First-principles data

Cr2FeAl (Pmmm) / GGA-PBEsol (remark: doubtful) / conventional cell volume 46.01 Å³ / number of atoms in the cell 4 / volume per atom 11.50 Å³